Simulation summary

[DFT-r2SCAN] Ti₄N₃ [Cmmm]: λ = 0.45, percentage of the electron-phonon coupling constant λ from the three lowest branches = 28 %, critical temperature for superconductivity = 1.5 K, anisotropic superconducting transition temperature = 2.0 K, McMillan T_c = 1.7 K, T_c^AD = 1.8 K
[DFT-r2SCAN] alpha′-Ag₃In: λ = 0.36, percentage of the electron-phonon coupling constant λ from the three lowest branches = 45 %, critical temperature for superconductivity = 0.00 K, anisotropic superconducting transition temperature = 0.00 K, renormalized Sommerfeld coefficient γ_0(1 + λ_ep) = 3.7 mJ/(K² mol of formula units), N(E_F) for both spins = 0.29 per eV per atom
[PBEsol+SOC] Sc₅Sb₄Te [I4/m]: λ = 0.16, percentage of the electron-phonon coupling constant λ from the three lowest branches = 11 %, critical temperature for superconductivity = 0.00 K, anisotropic superconducting transition temperature = 0.00 K, renormalized Sommerfeld coefficient γ_0(1 + λ_ep) = 7.6 mJ/(K² mol of formula units), N(E_F) for both spins = 0.28 per eV per atom
[PBEsol+SOC] MgIr₂ [P6₃/mmc]: λ = 0.53, percentage of the electron-phonon coupling constant λ from the three lowest branches = 16 %, critical temperature for superconductivity = 1.3 K, anisotropic superconducting transition temperature = 1.4 K, McMillan T_c = 1.5 K, T_c^AD = 1.5 K